Ni2CoSi (P21/m) was studied in r2SCAN + spin-orbit coupling, where its orbital moments (spins along b, Co) equals 0.048 μB.
Within r2SCAN + spin-orbit coupling, NiRhCu (P3m1) is found to have an orbital moments (spins along c, Ni) of 0.058 μB and an orbital moments (spins along a, Ni) of 0.052 μB.